Cs₂La₂Ti₃O₁₀ [No. 139]
functional: r²SCAN+U
unit cell volume (34 atoms): 497.4 Å³
volume per atom: 14.63 Å³

B5N3As2 [Amm2]
functional: PBEsol
unit-cell volume: 216.7 Å³
number of formula units Z: 2
volume per atom: 10.84 Å³

epsilon-Ti2N [P42/mnm]
functional: PBE
unit cell volume (6 atoms): 74.50 Å³

stannite Cu₂HgSnSe₄
functional: PBE
unit cell volume: 409.0 Å³
number of formula units Z: 2
volume per atom: 25.56 Å³